Computed values

Compound & Symmetry & Functional & Remark & Result \\
\hline
Ni2RhCo3Al2 & Fmmm & r2SCAN & doubtful: the cell isn't fully relaxed & unit cell volume (Z = 4) 379.1 Å³ \\
α-Fe & - & r2SCAN & - & volume of the conventional unit cell 23.54 Å³; number of atoms in the cell 2 \\
NaSi3BO8 & P-1 & r²SCAN+rVV10 & - & unit cell volume 289.6 Å³; number of formula units Z 2 \\
Hf2CN4 & P-3m1 & PBEsol & - & volume of the unit cell 84.37 Å³; number of formula units Z 1; volume per atom 12.05 Å³ \\
Ag2PSe3 & P312 & r²SCAN+D4 & - & unit cell volume (12 atoms) 281.4 Å³ \\
ZnNa2Br4 & Cmmm & PBEsol & - & volume of the unit cell (14 atoms) 389.5 Å³; volume per atom 27.82 Å³ \\
rock-salt CdTe & Fm-3m & LDA & - & unit-cell volume (Z = 4) 206.7 Å³ \\
PbSn2Si & P3m1 & PET-MAD-S 1.6 (machine-learned potential) & - & unit cell volume 262.5 Å³; number of atoms in the cell 8 \\
Pd2Cu & I4/mmm & r2SCAN & - & unit-cell volume 83.25 Å³; number of atoms in the cell 6; volume per atom 13.87 Å³ \\
Hg2Zn3O5 & R3m & PBE & - & unit-cell volume (hexagonal axes) 433.6 Å³; number of formula units Z 3; volume per atom 14.45 Å³ \\
W3Se2S4 & Cm & vdW-DF3-opt2 & - & unit cell volume (Z = 2) 337.1 Å³; volume per atom 18.73 Å³ \\
Au2Pd10SbAs & I4/mmm & SevenNet-l3i5 (machine-learned potential) & - & volume of the unit cell 479.5 Å³; number of formula units Z 2; volume per atom 17.13 Å³ \\
AlAcK2Se4 & P2/m & r²SCAN+SOC & - & cell volume 237.7 Å³; number of atoms in the cell 8 \\
zinc-blende BP & F-43m & PBEsol & - & volume of the unit cell 92.50 Å³; number of formula units Z 4 \\
Y2Ba2O5 & P21/c & r2SCAN & doubtful: the cell's symmetry or starting geometry may have kept it from a lower structure & volume of the conventional unit cell (Z = 2) 444.1 Å³ \\
Os4EuSb12 & Im-3 & PBE & - & volume of the conventional unit cell (Z = 2) 839.1 Å³ \\
In2CuAuNi2 & P3m1 & MACE-MPA-0 (machine-learned potential) & - & volume of the unit cell 94.30 Å³; number of formula units Z 1 \\
Zr5Ca2O12 & P1 & r2SCAN & - & volume of the unit cell 239.8 Å³; number of atoms in the cell 19; volume per atom 12.62 Å³ \\
CoTaS5 & Cmcm & rVV10 & - & unit cell volume 520.7 Å³; number of formula units Z 4 \\
wurtzite InN & P63mc & MACE-MPA-0 (machine-learned potential) & - & unit cell volume 64.68 Å³; number of atoms in the cell 4; volume per atom 16.17 Å³ \\
CoNd2O4 & Fmmm & PBEsol & not the ground state & volume of the conventional unit cell (28 atoms) 337.7 Å³; volume per atom 12.06 Å³ \\
Al8SrBa & Cmmm & PBE & - & unit-cell volume 460.4 Å³; number of formula units Z 2 \\
Cr2SeSBr2 & Pmm2 & r²SCAN+rVV10 & - & volume of the unit cell 137.5 Å³; number of atoms in the cell 6 \\
MnFeNi6 & Fm-3m & PBEsol & - & unit cell volume 343.1 Å³; number of atoms in the cell 32; volume per atom 10.72 Å³ \\